1. SrY2O2 (I4/mmm, #139): r²SCAN+rVV10 (remark: the magnetic order is undecided) net magnetic moment per f.u. 0.18 Bohr magnetons
2. ZrW2Cr3N6 (P312, #149): r2SCAN (remark: another spin order may be lower) net magnetic moment per f.u. 5.79 Bohr magnetons
3. Ca4Ag4Cd (I4/mmm, #139): r2SCAN net magnetic moment per f.u. 0.00 Bohr magnetons
4. Ba3Y2O6 (I4/mmm, #139): r2SCAN net magnetic moment per f.u. 0.00 Bohr magnetons
5. NaCuAl2Te4 (I-4, #82): HSEsol net magnetic moment per f.u. 0.00 Bohr magnetons
6. Ba7VW8O32 (P1): B3LYP (remark: the magnetic order is undecided) net magnetic moment per f.u. 3.00 Bohr magnetons
7. Ba2NiSeO6 (Fm-3m): PBE+U net magnetic moment per f.u. 0.00 Bohr magnetons
8. LiFeP2O7 (P21, #4): PBE+U (remark: other calculations of this phase find no net moment) net magnetic moment per f.u. 5.00 Bohr magnetons
9. 2H-AgNiO2 (P63/mmc, #194): PBE net magnetic moment per f.u. 0.90 Bohr magnetons
10. LiPb3MnTa4S9 (R3m, #160): r²SCAN+rVV10 net magnetic moment per f.u. 0.00 Bohr magnetons
11. ThReSi (P4/nmm, #129): PBE net magnetic moment per f.u. 0.00 Bohr magnetons
12. RbNbO3 (P63mc): r2SCAN net magnetic moment per f.u. 0.00 Bohr magnetons
13. Cu2ZrBr6 (C2/m, #12): r²SCAN+rVV10 net magnetic moment per f.u. 0.00 Bohr magnetons
14. Mg7NbO6(O2)5 (R3, #146): r2SCAN net magnetic moment per f.u. 0.00 Bohr magnetons
15. Ag2O (I41/amd, #141): PBE net magnetic moment per f.u. 0.00 Bohr magnetons
16. C4Cl6 (R-3, #148): r²SCAN+rVV10 net magnetic moment per f.u. 0.00 Bohr magnetons